Calculated properties

V₂Si(100) (space group Pnma), Si-terminated, with V beneath by DFT (r2SCAN) => tensile surface stress averaged over directions 2.5 N/m